| compound | space group | theory | result |
|---|---|---|---|
| B₂Co₂Sc | I4/mmm | r2SCAN meta-GGA | Sc 3d partial density of states at the Fermi level per eV per Sc atom 0.38; Co 3d partial density of states at the Fermi level per eV per Co atom 0.48; B 2p partial density of states at the Fermi level per eV per B atom 0.16 |
| OSiTm | R3̄m | r2SCAN meta-GGA | decomposition energy ΔEd (compound minus competing phases) -2 meV per atom |
| CdNa₂Pb | F4̄3m | r2SCAN meta-GGA | bare conduction-electron plasma energy Ep 2.51 eV; lowest bulk plasmon energy 9.16 eV; opaque-surface solar absorptance α_sol 44 %; fraction of daylight transmitted by a 10-nm-thick film 10 %; interband ε2 averaged over 800–2500 nm 22 |
| Cu₂HgSnTe₄ | I4̄2m | r2SCAN meta-GGA | second-order elastic constant C44 27.73 GPa; Poisson's ratio (Voigt–Reuss–Hill average) 0.323; longitudinal sound velocity vl (polycrystalline) 3.426 km s⁻¹; isotropic aggregate VS 1.750 km s⁻¹; θD^el 187.3 K |